Calculated properties

crystal, space group, system, functional, Seebeck coefficient at 900 K and a carrier concentration of 1e+18 cm⁻³ [μV K⁻¹], Seebeck coefficient at 900 K and a carrier concentration of 1e+19 cm⁻³ [μV K⁻¹], Seebeck coefficient at 900 K and a carrier concentration of 1e+20 cm⁻³ [μV K⁻¹], Seebeck coefficient at 900 K and a carrier concentration of 1e+21 cm⁻³ [μV K⁻¹]
Sn(AsO4)F, "Pnma, no. 62", positive charge carriers (holes), r2SCAN + spin-orbit coupling, 816, 617, 419, 222